Simulation summary

r2SCAN+rVV10 gives triclinic RuGa<sub>2</sub>O<sub>7</sub> (P1) a cell volume (80 atoms) of 894.4 Å³.
DFT-PBEsol predicts that monoclinic Re<sub>3</sub>WP<sub>6</sub>Sb<sub>2</sub> (Cm) has a cell volume (Z = 2) of 384.0 Å³ and a volume per atom of 16.00 Å³.
r2SCAN+rVV10 gives hexagonal BaGaBO<sub>3</sub>F<sub>2</sub> (P6<sub>3</sub>/m) a unit cell volume (Z = 2) of 194.9 Å³.
DFT-PBE predicts that rock salt lutetium monosulfide (Fm-3m) has a cell volume V of 155.4 Å³ and a number of formula units Z of 4.
DFT-r2SCAN gives Mg2Fe3GeSi2N8 (P1) a conventional cell volume (Z = 1) of 176.8 Å³.
DFT-r2SCAN gives spinel Rh<sub>2</sub>FeS<sub>4</sub> a cell volume (56 atoms) of 963.8 Å³ and a volume per atom of 17.21 Å³.
DFT-PBEsol predicts that hexagonal PdTiGe (P-62m) has a volume of the unit cell of 137.1 Å³ and a number of atoms in the cell of 9.
DFT-r2SCAN gives tetragonal AuNb<sub>3</sub> (P4/mmm) a cell volume (Z = 1) of 71.28 Å³ and a volume per atom of 17.82 Å³.
PET-OMat-S (machine-learned potential) gives tetragonal GaHg<sub>2</sub>CuS<sub>4</sub> (I-4) a conventional cell volume of 362.7 Å³, a number of atoms in the cell of 16 and a volume per atom of 22.67 Å³.
SCAN gives kesterite copper zinc germanium selenide a conventional cell volume of 345.9 Å³, a number of atoms in the cell of 16 and a volume per atom of 21.62 Å³.
DFT-r2SCAN gives orthorhombic MoCu<sub>3</sub>O<sub>3</sub> (Pmm2) a volume of the conventional unit cell (Z = 11) of 971.0 Å³.
DFT (LDA) gives Co2Ag3Cu (P2/m) a volume of the unit cell (6 atoms) of 80.82 Å³.
SevenNet-0 (machine-learned potential) predicts that Ba4ZrSnO8 (C2/m) has a volume of the conventional unit cell of 484.8 Å³, a number of atoms in the cell of 28 and a volume per atom of 17.31 Å³.
DFT-PBEsol predicts that cubic dicalcium silicide has a volume of the conventional unit cell (12 atoms) of 356.5 Å³.
DFT-r2SCAN predicts that Hf3Zr3CuSb2 (P-62m) has a unit cell volume of 191.0 Å³ and a number of atoms in the cell of 9.
DFT-PBEsol predicts that NaCl-type uranium antimonide has a volume of the unit cell (Z = 4) of 226.1 Å³.
SevenNet-0 (machine-learned potential) gives YAlB2O6 (R-3) a volume of the conventional unit cell (hexagonal axes, Z = 3) of 299.7 Å³.
HSE06+D3 predicts that monoclinic C<sub>2</sub>H<sub>6</sub>N<sub>4</sub>Se<sub>2</sub> (P2<sub>1</sub>/c) has a volume of the conventional unit cell of 321.0 Å³ and a number of atoms in the cell of 28.
r2SCAN+U predicts that triclinic Au<sub>2</sub>Co<sub>2</sub>O<sub>5</sub> (P-1) has a conventional cell volume of 237.4 Å³ and a number of formula units Z of 2.
SG4 predicts that tetragonal NbCsRb<sub>2</sub>Se<sub>4</sub> (I-42m) has a cell volume V of 738.4 Å³ and a number of formula units Z of 2.
r2SCAN+rVV10 gives Y2Te3 (Fddd) a volume of the conventional unit cell of 2769 Å³ and a number of atoms in the cell of 80.
DFT-PBEsol gives tetragonal AlZnMn<sub>2</sub> (P4/mmm) a unit cell volume (4 atoms) of 51.07 Å³ and a volume per atom of 12.77 Å³.
r2SCAN+rVV10 predicts that tetragonal HgCu<sub>2</sub>O<sub>4</sub> (I4<sub>1</sub>/a) has a unit cell volume (28 atoms) of 306.0 Å³.
DFT-r2SCAN predicts that Y2Mo4O15 (P21/c) has a cell volume V of 669.1 Å³, a number of atoms in the cell of 42 and a volume per atom of 15.93 Å³.
DFT-PBEsol predicts that orthorhombic AlGa<sub>2</sub>As<sub>2</sub>Sb (Imm2) has a volume of the conventional unit cell (Z = 2) of 296.8 Å³.
r2SCAN+rVV10 gives Ag2BeSnO4 (I-4) a unit cell volume (Z = 2) of 204.2 Å³.
DFT-r2SCAN gives simple hexagonal tin a unit cell volume (1 atom) of 27.56 Å³.
EAM (force field) gives orthorhombic Pt<sub>3</sub>Ti<sub>5</sub> (Cmmm) a unit cell volume of 263.7 Å³, a number of formula units Z of 2 and a volume per atom of 16.48 Å³.
DFT-r2SCAN gives Ba3Sr6Pt (R-3m) a unit cell volume (hexagonal axes, 60 atoms) of 3299 Å³.
r2SCAN+rVV10 gives triclinic Bi<sub>4</sub>Zn<sub>3</sub>Sb<sub>2</sub> (P-1) a cell volume of 495.5 Å³ and a number of atoms in the cell of 18.
DFT-PBE gives rhombohedral copper chromium diselenide (CuCrSe<sub>2</sub>) (R3m) a unit cell volume (hexagonal axes, 12 atoms) of 232.3 Å³.
r2SCAN+U gives cubic CrKCs<sub>2</sub>Cl<sub>6</sub> (Fm-3m) a unit cell volume of 1219 Å³ and a number of formula units Z of 4.